| crystal | symmetry | theory | result |
|---|---|---|---|
| AgSbTeSe | Cm, monoclinic | HSE06 | theoretical least direct gap 0.12 eV; theoretical band gap with spin-orbit coupling 0.00 eV |
| Bi2PdF8 | C2/m, monoclinic | r2SCAN+rVV10 | mean field temperature 160 K; Curie Weiss temperature -165 K; magnon bandwidth 42 meV; fastest magnon speed 23 km/s |